Calculated properties

| compound | space group | method | remark | result |
|---|---|---|---|---|
| cubic germanium tetrahydride | I-43m | r²SCAN+D3(BJ) | doubtful: two programs disagree under rev-vdW-DF2 | cell volume (Z = 2) 138.6 Å³; volume per atom 13.86 Å³ |
| monoclinic F1 In1 O3 Se1 | P21/m | DFT-LDA | - | cell volume V 173.4 Å³; number of atoms in the cell 12; volume per atom 14.45 Å³ |
| LiCdPTe4 | I-4 | PET-OMat-S (machine-learned potential) | - | cell volume V 495.1 Å³; number of formula units Z 2 |
| Cd3SbBr3 | Pm | BLYP | - | unit cell volume 294.1 Å³; number of atoms in the cell 7; volume per atom 42.02 Å³ |
| NaCl-type cesium bromide | - | PBE+D4 | - | conventional cell volume 389.0 Å³; number of formula units Z 4 |
| orthorhombic B4 Nb2 V1 | Immm | PET-OMAD-S (machine-learned potential) | - | volume of the conventional unit cell (14 atoms) 136.6 Å³ |
| monoclinic Cs2 Si1 Te3 | C2/m | r²SCAN+rVV10 | - | unit-cell volume 1045 Å³; number of formula units Z 4 |
| tetragonal Se3 Si5 Zr4 | P4mm | DFT (PBEsol) | - | volume of the conventional unit cell 213.0 Å³; number of formula units Z 1 |
| AlCr5Se8 | F-43m | r2SCAN meta-GGA | - | unit cell volume (Z = 4) 1192 Å³ |
| cubic Cl6 K1 V1 | F-43m | HSE06 hybrid DFT | - | cell volume V 972.3 Å³; number of formula units Z 4 |
| tetragonal Ga2 Ni1 Pt1 | P4/mmm | DFT (PBEsol) | - | unit cell volume 53.22 Å³; number of formula units Z 1 |
| trigonal Al6 N5 P1 | P31m | PET-OMAD-S (machine-learned potential) | - | conventional cell volume (Z = 1) 140.9 Å³ |
| rhombohedral B1 Ga4 P5 | R3m | PET-OMat-S (machine-learned potential) | - | volume of the unit cell (hexagonal axes, 30 atoms) 568.8 Å³ |
| tetragonal Ba2 O8 Ti3 Y1 | P4/mmm | r²SCAN+U | - | unit cell volume 181.6 Å³; number of formula units Z 1 |
| Gd3Ga5O12 | Ia-3d | r2SCAN meta-GGA | - | unit cell volume (160 atoms) 1896 Å³ |
| orthorhombic Cu1 Sb1 Se1 | Pmn21 | DFT-LDA | - | cell volume (Z = 2) 122.9 Å³ |
| ScHfSb | I4/mmm | r2SCAN meta-GGA | - | unit cell volume (12 atoms) 272.3 Å³ |
| tetragonal Al6 Co1 | I4/mmm | DFT (PBEsol) | - | unit-cell volume 206.9 Å³; number of formula units Z 2; volume per atom 14.78 Å³ |
| tetragonal Fe3 Zr1 | P-4m2 | r2SCAN meta-GGA | - | cell volume (Z = 3) 171.0 Å³ |
| TiNbMoAl5 | P4/mmm | PET-MAD-S 1.6 (machine-learned potential) | - | unit-cell volume 128.1 Å³; number of atoms in the cell 8 |
| monoclinic Bi1 S3 Sb1 | C2/m | PET-OMat-S+D3(BJ) (machine-learned potential) | - | volume of the unit cell 487.8 Å³; number of atoms in the cell 20 |
| monoclinic Ag2 Al2 S1 Se3 | C2 | r2SCAN meta-GGA | - | unit cell volume 378.9 Å³; number of formula units Z 2 |
| CaCu | P63/mmc | r2SCAN meta-GGA | - | cell volume V (8 atoms) 212.2 Å³ |
| tetragonal Ag1 Ga5 Sn1 | P4/mmm | r2SCAN meta-GGA | - | cell volume V 139.7 Å³; number of formula units Z 1 |
| orthorhombic beryllium fluoride | Cmcm | r²SCAN+rVV10 | - | volume of the unit cell (Z = 24) 1289 Å³ |
| tetragonal Co1 Ir3 Sc2 Si4 | P-4m2 | r2SCAN meta-GGA | - | volume of the conventional unit cell (Z = 1) 152.9 Å³ |
| triclinic Bi2 Ca1 Ce1 O6 | P-1 | r2SCAN meta-GGA | - | unit-cell volume (20 atoms) 321.0 Å³; volume per atom 16.05 Å³ |
| rhombohedral Pb1 Se3 Te2 Zn4 | R3m | DFT (PBEsol) | - | conventional cell volume (hexagonal axes, 30 atoms) 805.6 Å³ |
| Sc4Hf2TlIn | P4/mmm | r2SCAN meta-GGA | - | volume of the conventional unit cell (Z = 2) 366.6 Å³; volume per atom 22.91 Å³ |
| PrAg3Te3 | R-3 | r2SCAN meta-GGA | - | unit cell volume (hexagonal axes) 1214 Å³; number of atoms in the cell 42 |
| LaHfP2 | R-3m | DFT-LDA | - | unit cell volume (hexagonal axes) 250.8 Å³; number of atoms in the cell 12 |
| WMoSi4 | C2/m | MACE-MPA-0 (machine-learned potential) | - | unit cell volume 162.4 Å³; number of formula units Z 2; volume per atom 13.53 Å³ |